monoclinic ordered Hf₀.₅Zr₀.₅N in C2/m / GGA-PBEsol / bulk elastic modulus: 275 GPa